DFT results

HgB2F6 in C2/c / HSE06 / calculated band-gap energy 3.74 eV
Pb2CdSSe2 in I4mm, -0.8% biaxial strain in the (001) plane / HSE06 / calculated band-gap energy 0.35 eV
Mg2SbN3 in C2/c / AM05 / calculated band-gap energy 1.45 eV
Ca3Zn2As4 in C2/m / HSE06 / calculated band-gap energy 0.00 eV
ordered Si0.25Ge0.75O2 in P1 / HSE06 / calculated band-gap energy 6.04 eV
GeSiC in I-4m2, (100) surface, 10.0 Å film / HSE06 / calculated band-gap energy 0.00 eV
Ca2BiCrO6 in Cmc2_1 / r2SCAN+U / calculated band-gap energy 0.73 eV
HfTa3Nb2C3 in P3m1 / AM05 / calculated band-gap energy 0.00 eV
Cs2SrBr2Cl2 in I4/mmm / HSE06 / calculated band-gap energy 5.75 eV
Na2LaBiTeS3 in Pm, +1% uniaxial strain along [001] / evGW@r2SCAN / calculated band-gap energy 3.12 eV
YZr2Fe in Immm / r2SCAN / calculated band-gap energy 0.00 eV
GdCN2F in Cmcm, on the lattice of LaCN2F / MS1 / calculated band-gap energy 2.39 eV
Ge2Si7C3 in Cm / r2SCAN / calculated band-gap energy 0.00 eV
KRb2Cu3As2 in R-3m / HISS / calculated band-gap energy 2.28 eV
SrZr6O2F22 in P6_3mc / HSE06 / calculated band-gap energy 6.78 eV
La5Pd5Pt2 in C2/m / r2SCAN / calculated band-gap energy 0.00 eV